DFT results

Formula & Symmetry & observed & Method & Result \\
\hline
CuMn$_{2}$Br$_{5}$ & Cm, No. 8 & - & r2SCAN+U+rVV10 & energy above the ground-state hull 148 meV per atom; crystal density 3.79 g/cm³ \\
orthorhombic NiGe(101)/cubic CdF$_{2}$(111) stack & - & - & r2SCAN+rVV10 & shortest film–substrate distance 2.00 Å; interface dipole -0.0753 eV \\
La4SbAs2S & Imma & - & r2SCAN+rVV10 & shortest La–As bond length 3.03 Å; shortest La–S bond length 3.10 Å; shortest La–Sb bond length 3.16 Å \\
L21 VNi$_{2}$Al & - & band gap 0 eV (Heusler, a metal, no gap) & LDA & calculated energy band gap 0.00 eV \\
Ba2PdCuSb2 & P-6m2 & - & r2SCAN+rVV10 & magnitude of the Pd quadrupole coupling constant 106 MHz; highest NQR transition frequency for Pd 31.7 MHz; EFG tensor eigenvalue V$_{zz}$ for Cu 6.58 ×10²¹ V/m²; asymmetry parameter η of the Cu EFG tensor 0.00; magnitude of the Cu quadrupole coupling constant 35.0 MHz; highest NQR transition frequency for Cu 17.5 MHz \\
BiCrF$_{6}$ & R$\bar{3}$, No. 148 & - & r2SCAN+U and HSE06 & band center of the strongest IR absorption 459 1/cm; integrated molar absorption coefficient of the strongest IR band 1469 km/mol; total intensity of the IR-active modes 3667 km/mol; highest polar longitudinal optical phonon frequency 631 1/cm \\
cubic Pd$_{3}$Sn(110)/tetragonal HfSiO$_{4}$(101) stack & - & - & r2SCAN+rVV10 & shortest film–substrate distance 2.20 Å; interface dipole 0.22 eV \\
TiW$_{2}$Ru & Immm, No. 71 & - & PET-MAD-S 1.6 (machine-learned potential) & G$_{VRH}$ 109.5 GPa; modulus of elasticity (Hill average) 281.1 GPa; Poisson's ratio (Voigt–Reuss–Hill average) 0.284; longitudinal acoustic velocity (polycrystalline average) 5.102 km/s; v$_{t}$ (polycrystal) 2.803 km/s; Debye temperature Θ$_{D}$ from the average sound velocity 374.0 K \\
NaLaLiInCl6 & R3 & - & r²SCAN & hole effective mass m$_{h}$* harmonically averaged over directions 3.575 m0; highest Γ-point phonon frequency of the simulation cell 253.9 1/cm \\
RaMgF$_{4}$ & Cmcm, No. 63 & - & r2SCAN+rVV10 & crystal density 6.20 g/cm³; decomposition energy (negative if stable) 9 meV per atom; crystal binding energy relative to isolated atoms 5.19 eV atom⁻¹ \\
K$_{7}$Cu$_{3}$O$_{8}$ & P$\bar{1}$, No. 2 & - & r2SCAN shifted to the HSE06 gap & calculated absorption onset relative to the band gap 0.03 eV; optical absorption edge at 10 μm⁻¹ (direct transitions only) 2.69 eV; coefficient of direct absorption for 589 nm light 0.00 per μm; maximum theoretical PV efficiency for a 0.5-micrometer-thick absorber (direct absorption only) 9.6 % \\
ScZrSi & P4/nmm, No. 129 & - & r²SCAN & interband ε$_{2}$ at 0.5 eV 38; interband ε$_{2}$ at 0.75 eV 29; interband ε$_{2}$ at 1 eV 30; interband ε$_{2}$ at 1.25 eV 26; interband ε$_{2}$ at 1.5 eV 20; interband ε$_{2}$ at 2 eV 20 \\
Y$_{6}$WBi$_{2}$ & P$\bar{6}$2m, No. 189 & - & r2SCAN+rVV10 & elastic tensor component C$_{11}$ 112 GPa; elastic tensor component C$_{12}$ 41.2 GPa; elastic tensor component C$_{13}$ 40.1 GPa; elastic tensor component C$_{33}$ 87.1 GPa; elastic tensor component C$_{44}$ 47.7 GPa \\
Ca$_{2}$Au$_{4}$Zn$_{3}$Sn & P$\bar{4}$m2, No. 115 & - & r²SCAN & tin 5p occupation number per atom 3.5; centroid of the occupied Sn 5p PDOS (E$_{F}$ = 0) -3.16 eV \\
La3CuO & Pnma & - & r²SCAN & EFG tensor eigenvalue V$_{zz}$ for Cu 3.38 ×10²¹ V/m²; asymmetry parameter η of the Cu EFG tensor 0.76; magnitude of the Cu quadrupole coupling constant 18.0 MHz; highest NQR transition frequency for Cu 9.81 MHz; EFG tensor eigenvalue V$_{zz}$ for O 0.99 ×10²¹ V/m²; asymmetry parameter η of the O EFG tensor 0.27 \\
CsRbTlSb & Imm2, No. 44 & - & r2SCAN+rVV10 & magnitude of the Rb quadrupole coupling constant 4.99 MHz; highest NQR transition frequency for Rb 2.56 MHz; EFG tensor eigenvalue V$_{zz}$ for Tl 56.3 ×10²¹ V/m²; asymmetry parameter η of the Tl EFG tensor 0.12; EFG tensor eigenvalue V$_{zz}$ for Sb 0.53 ×10²¹ V/m²; asymmetry parameter η of the Sb EFG tensor 0.75 \\
MgY$_{2}$ & P4/mmm, No. 123 & - & PET-OMat-S (machine-learned potential) & highest Γ-point phonon frequency of the simulation cell 215.3 1/cm \\
LaGa$_{2}$Al$_{3}$ & C2/m, No. 12 & - & r²SCAN & elastic tensor component C$_{11}$ 105 GPa; elastic tensor component C$_{12}$ 68.6 GPa; elastic tensor component C$_{13}$ 38.9 GPa; elastic tensor component C$_{22}$ 108 GPa; elastic tensor component C$_{23}$ 47.7 GPa; elastic tensor component C$_{33}$ 151 GPa \\
Y$_{6}$CSe$_{2}$S$_{3}$ & C2/m, No. 12 & - & r²SCAN & elastic tensor component C$_{11}$ 153 GPa; elastic tensor component C$_{12}$ 33.3 GPa; elastic tensor component C$_{13}$ 42.7 GPa; elastic tensor component C$_{22}$ 177 GPa; elastic tensor component C$_{23}$ 73.4 GPa; elastic tensor component C$_{33}$ 154 GPa \\
VMn$_{3}$Co$_{4}$ & Im$\bar{3}$m, No. 229 & - & r²SCAN & net magnetic moment μ 1.74 μB per atom \\
PtPdSi & Pm & - & r2SCAN+D3(BJ) & density of states N(E) averaged over approximately E$_{F}$ ± 0.4 eV 0.208 states/eV per atom \\
Mg$_{2}$In$_{2}$Sn & C2/c, No. 15 & - & r²SCAN & ΔH$_{f}$ -0.05 eV atom⁻¹ \\
Ba$_{8}$As$_{4}$Br$_{3}$Cl & R$\bar{3}$m, No. 166 & - & r2SCAN+rVV10 & electron effective mass m* 0.47 m0 \\
W$_{7}$Mn & R$\bar{3}$m, No. 166 & - & r²SCAN & N(E$_{F}$) 0.48 per eV per atom \\